Calculated properties

With DFT (LDA), we obtain for sudovikovite (platinum(IV) selenide) a volume of the unit cell (Z = 1) of 60.23 Å³ and a volume per atom of 20.08 Å³.

With PBEsol+D3(BJ), we obtain for AlAu2MgZn (P3m1, trigonal) a volume of the unit cell (5 atoms) of 86.07 Å³ and a volume per atom of 17.21 Å³.

Calculations on Ba2SnGeO6 (P21) with DFT (r2SCAN) yield a volume of the conventional unit cell of 355.3 Å³ and a number of atoms in the cell of 20.

Calculations on CuF4Mn (P2_1/c, monoclinic) with DFT (r2SCAN) yield a unit cell volume of 134.2 Å³ and a number of atoms in the cell of 12.

With DFT (LDA), we obtain for Bi2GaHf2TaZr3 (Amm2, orthorhombic) a unit cell volume (Z = 2) of 376.3 Å³.

With r2SCAN+rVV10, we obtain for Ho5O5Br3Cl2 (P4/n) a cell volume V of 1232 Å³, a number of formula units Z of 4 and a volume per atom of 20.53 Å³.

Calculations on CsPbRh3S2 (R-3m, rhombohedral) with DFT (r2SCAN) yield a unit cell volume (hexagonal axes) of 558.8 Å³ and a number of formula units Z of 3.

With hybrid DFT (HSE06), we obtain for Ge3O8Si (Cmmm, orthorhombic) a cell volume of 212.9 Å³, a number of formula units Z of 2 and a volume per atom of 8.870 Å³.

Calculations on NiAs-type titanium(II) selenide with DFT (PBE) yield a volume of the unit cell (Z = 2) of 68.93 Å³.

With optB88-vdW, we obtain for Ge2LaPdSi (I4mm, tetragonal) a unit cell volume of 204.9 Å³, a number of formula units Z of 2 and a volume per atom of 20.49 Å³.

With DFT (r2SCAN), we obtain for AlLa3Pd6Zn2 (P-3m1, trigonal) a volume of the unit cell of 248.9 Å³ and a number of atoms in the cell of 12.

Calculations on AgCo7 (Fm-3m, cubic) with DFT (r2SCAN) yield a unit cell volume (Z = 4) of 373.4 Å³.

With hybrid DFT (HSE06), we obtain for Ir3PtSn8 (Pm-3m) a cell volume V (12 atoms) of 257.6 Å³.

With PET-OMat-S (machine-learned potential), we obtain for CSi2Sn (Fmm2, orthorhombic) a unit-cell volume of 303.3 Å³ and a number of atoms in the cell of 16.

Calculations on Sb2O3 (Fd-3m) with DFT (r2SCAN) yield a cell volume of 1442 Å³ and a number of formula units Z of 16.

With MACE-MPA-0+D3(BJ) (machine-learned potential), we obtain for S2SeY2 (C2, monoclinic) a volume of the conventional unit cell of 526.4 Å³, a number of atoms in the cell of 20 and a volume per atom of 26.32 Å³.

Calculations on Nb5W4 (I4/mmm, tetragonal) with DFT (PBEsol) yield a cell volume V (Z = 2) of 298.4 Å³ and a volume per atom of 16.58 Å³.

With DFT (r2SCAN), we obtain for half-Heusler ScPdSb (F-43m) a conventional cell volume of 255.0 Å³ and a number of atoms in the cell of 12.

With DFT (PBE), we obtain for Co3Ti (I4/mmm, tetragonal) a volume of the unit cell of 94.44 Å³ and a number of formula units Z of 2.

With MACE-MPA-0 (machine-learned potential), we obtain for CoMoRu3Ti3 (P4mm, tetragonal) a unit cell volume of 114.4 Å³, a number of atoms in the cell of 8 and a volume per atom of 14.29 Å³.

Calculations on L10 TiGa (P4/mmm) with DFT (r2SCAN) yield a volume of the conventional unit cell of 30.86 Å³ and a number of formula units Z of 1.

Calculations on D022-type trinickel aluminide with DFT (r2SCAN) yield a cell volume (Z = 2) of 88.24 Å³ and a volume per atom of 11.03 Å³.

With SCAN0, we obtain for Ag2CuPSe4 (I-4, tetragonal) a unit cell volume (Z = 2) of 368.8 Å³ and a volume per atom of 23.05 Å³.

Calculations on beta-cadmium tellurite (Pnma, orthorhombic) with DFT (r2SCAN) yield a unit-cell volume (80 atoms) of 1207 Å³ and a volume per atom of 15.09 Å³.

With DFT (r2SCAN), we obtain for Al4GdNd3O12 (Pm, monoclinic) a volume of the conventional unit cell of 210.8 Å³ and a number of formula units Z of 1.

With PET-OMAD-S+D3(BJ) (machine-learned potential), we obtain for silicon(IV) sulfide (P3_221, trigonal) a unit cell volume (9 atoms) of 179.3 Å³.

Calculations on BiFePbS4 (P-1, triclinic) with DFT (r2SCAN) yield a volume of the conventional unit cell of 359.0 Å³ and a number of formula units Z of 2.

Calculations on PdSn2Sr (Pnma, orthorhombic) with DFT (r2SCAN) yield a unit cell volume (16 atoms) of 402.0 Å³.

With r2SCAN+rVV10, we obtain for Bi3O3S (R-3, rhombohedral) a unit cell volume (hexagonal axes) of 818.6 Å³ and a number of atoms in the cell of 42.

Calculations on CeGa2Ni (Cmmm, orthorhombic) with DFT (r2SCAN) yield a unit cell volume (Z = 4) of 300.8 Å³.

Calculations on Br3ClGe2Y4 (Cm, monoclinic) with rVV10 yield a cell volume of 572.3 Å³ and a number of atoms in the cell of 20.

With hybrid DFT (HSE06), we obtain for Nb5W3 (R32, rhombohedral) a conventional cell volume (hexagonal axes) of 418.6 Å³ and a number of formula units Z of 3.